DFT results

Crystal, Space group, Functional, Result
gamma-MoC, P-6m2, PET-OMAD-S (machine-learned potential), unit cell volume 20.32 Å³; number of atoms in the cell 2
alpha-titanium, "P63/mmc, hexagonal", GGA-PBEsol, unit cell volume 33.44 Å³; number of atoms in the cell 2
Ti3MoN2, "Imm2, orthorhombic", PET-OMAD-S (machine-learned potential), unit cell volume (12 atoms) 144.8 Å³
Na16PdO7, Fm-3m, r2SCAN meta-GGA, unit cell volume 1455 Å³; number of formula units Z 4; volume per atom 15.16 Å³